{"compound": "Mn3O2F4", "space_group": "P4_2/mnm", "method": "r²SCAN+U", "band gap pressure coefficient [meV/GPa]": -47.7, "calculated derivative of the band gap with respect to ln V [eV]": 4.68, "calculated logarithmic volume derivative of the minimum direct bandgap [eV]": 4.70, "logarithmic derivative of the magnetic moment with respect to volume": 0.12, "K [GPa]": 98.2}
{"compound": "AlP0.0625Sb0.9375/GaP0.125Sb0.875 heterojunction, (001) orientation, at the in-plane lattice constant of GaSb", "method": "HSE06 with spin–orbit coupling", "conduction band lineup (GaP0.125Sb0.875 measured from AlP0.0625Sb0.9375) [eV]": -0.519, "valence band lineup (AlP0.0625Sb0.9375 measured from GaP0.125Sb0.875) [eV]": -0.477, "calculated E_g(AlP0.0625Sb0.9375) [eV]": 1.491, "calculated E_g(GaP0.125Sb0.875) [eV]": 0.495}
{"compound": "IrYSi", "space_group": "Pnma", "system": "(010) face, 4.2 Å film", "method": "r²SCAN+SOC", "remark": "doubtful: it includes the strain energy of another functional's geometry", "surface energy per unit area [J/m2]": 1.64}
{"compound": "YLiCs2Br6", "space_group": "R-3m", "method": "r²SCAN+rVV10", "in-plane (ab) electron effective mass [m_0]": 1.8, "electron effective mass along c [m_0]": 5.5}
{"compound": "NiCs2P2", "space_group": "Cmcm", "method": "r²SCAN+rVV10", "mean Bader effective charge Q_B of Cs [e]": 0.72, "mean Bader effective charge Q_B of Ni [e]": 0.07, "mean Bader effective charge Q_B of P [e]": -0.75}
{"compound": "FeCoPd4", "space_group": "C2/m", "method": "DFT (r2SCAN)", "rigidity modulus [GPa]": 61.2, "elastic modulus (E) [GPa]": 165, "Poisson's ratio (μ)": 0.35, "theoretical density [g/cm³]": 10.7, "K [GPa]": 180, "elastic anisotropy (universal index)": 1.9}
{"compound": "Ag2Sc2ZrS6", "space_group": "P-31m", "method": "DFT (r2SCAN)", "Zr-site V_zz [×10²¹ V/m²]": -0.46, "η of the EFG at Zr": 0.00, "absolute value of eQV_zz/h at the zirconium nucleus [MHz]": 1.97, "highest zero-field quadrupole resonance frequency of the Zr nuclei [MHz]": 0.592, "S-site V_zz [×10²¹ V/m²]": -3.25, "η of the EFG at S": 0.31}
{"compound": "MoWTa4", "space_group": "P4/mmm", "method": "DFT (r2SCAN)", "SC gap [meV]": 0.51, "relative width of the superconducting gap distribution [%]": 78, "London penetration length [nm]": 38, "superconducting coherence length [nm]": 140, "Sommerfeld constant γ including the electron-phonon factor (1 + λ) [mJ/(K² mol of formula units)]": 22, "total density of states at E_F (spin up + spin down) [per eV per atom]": 0.93}
{"compound": "In4RhNiSr2", "space_group": "Amm2", "method": "DFT (r2SCAN)", "5p orbital population per In atom (occupied states)": 2.4, "band center ε_5p − E_F of occupied In states [eV]": -2.48}
{"compound": "cubic Y2O3", "system": "Pd at an interstitial site (Pd_i)", "method": "hybrid DFT (HSE06)", "remark": "further charges may be stable", "(0/+) thermodynamic transition level above the valence band edge [eV]": 2.90, "(0/+) thermodynamic transition level below the conduction band edge [eV]": 2.76, "(2−/0) thermodynamic transition level above the valence band edge [eV]": 5.28, "(2−/0) thermodynamic transition level below the conduction band edge [eV]": 0.38}
{"compound": "Ir2GaAl", "space_group": "Fm-3m", "method": "DFT (r2SCAN)", "density of states at the Fermi level [per eV per atom]": 0.24}
{"compound": "ordered Na0.5Li0.5Cl0.75Br0.25", "space_group": "P4/mmm", "method": "r²SCAN+D3(BJ)", "remark": "doubtful: the cell and its end members may not have kept one structure", "Li4Cl3Br–Na4Cl3Br mixing energy (Pm-3m endmembers as reference) [meV atom⁻¹]": 26.34}
{"compound": "GaRh2Y4", "space_group": "R-3m", "method": "DFT (r2SCAN)", "Rh-site V_zz [×10²¹ V/m²]": -0.43, "η of the EFG at Rh": 0.00, "Ga-site V_zz [×10²¹ V/m²]": -0.41, "η of the EFG at Ga": 0.00, "absolute value of eQV_zz/h at the gallium nucleus [MHz]": 1.68, "highest zero-field quadrupole resonance frequency of the Ga nuclei [MHz]": 0.841}
{"compound": "brownmillerite-type Al2Ca2O5", "system": "O vacancy defect (Vac_O), site 8c at 0.01 0.75 0.24", "method": "r²SCAN with HSE06 band edges", "remark": "further charges may be stable", "ZPL (h⁺ capture at q = +1) [eV]": 2.94, "reorganisation energy λ for hole capture by a centre of charge +1 [eV]": 1.43, "avg. phonon energy (h⁺ capture at q = +1) [meV]": 66, "lower bound to the Huang-Rhys S factor for hole capture at a centre in charge state +1": 21.8, "classical hole capture barrier (q = +1) [eV]": 0.40, "free-to-bound emission peak (radiative hole capture, initial q = +1) [eV]": 1.51}
{"compound": "AlIrHfMg", "space_group": "F-43m", "system": "(331) face", "method": "DFT (r2SCAN)", "remark": "may be polar", "surface energy per unit area [J/m2]": 1.84}
{"compound": "WTaKO6", "space_group": "Ima2", "system": "(011) face", "method": "DFT (r2SCAN)", "remark": "may be polar", "surface energy per unit area [J/m2]": 0.91}